Calculated properties

With PET-OMat-S (machine-learned potential), we obtain for HfLiKN2 in #115 a cell volume V (Z = 1) of 87.64 Å³. With r2SCAN meta-GGA, we obtain for CaPdP2O8 in #147 a cell volume V (Z = 1) of 137.4 Å³.